First-principles data

We ran HSEsol on cubic LiCuS (#216) and found that its unit cell volume (Z = 4) is 167.0 Å³.
We ran hybrid DFT (HSE06) on orthorhombic CaGa₂O₄ (#33) and found that its unit cell volume (Z = 8) is 737.5 Å³.
When orthorhombic CsAlBr₄ (#62) is calculated with r2SCAN+rVV10, the conventional cell volume (24 atoms) is 876.0 Å³ and the volume per atom is 36.50 Å³.
We ran PET-OMAD-S (machine-learned potential) on TaCu3 (Fm-3m) and found that its unit cell volume (Z = 4) is 206.1 Å³.